First-principles data

Within mBEEF, ordered IrAsTe0.25Se0.75 (No. 146) is found to have a conventional cell volume (hexagonal axes, 36 atoms) of 639.2 Å³. Ga3 P2 Sb1 (No. 119) was studied in PET-OMat-S (machine-learned potential), where its unit cell volume (12 atoms) equals 284.6 Å³. Li3 Zn1 (No. 187) was studied in HSE12s, where its cell volume V (Z = 1) equals 70.42 Å³. 2H-VSe2 was studied in r²SCAN+rVV10, where its unit-cell volume equals 123.6 Å³ and its number of formula units Z equals 2. Within PBE, Ga1 P3 Sb2 (No. 187) is found to have a conventional cell volume of 154.3 Å³ and a number of atoms in the cell of 6. Within PBEsol, Ag1 As1 Cl1 Ni1 (No. 160) is found to have a unit cell volume (hexagonal axes, Z = 3) of 208.0 Å³. Within GFN1-xTB (tight binding), Ni2 Ru1 Si4 (No. 166) is found to have a cell volume (hexagonal axes) of 321.4 Å³, a number of formula units Z of 3 and a volume per atom of 15.31 Å³. Ge1 O3 Zn1 (No. 167) was studied in PBEsol, where its unit-cell volume (hexagonal axes) equals 330.1 Å³ and its number of atoms in the cell equals 30.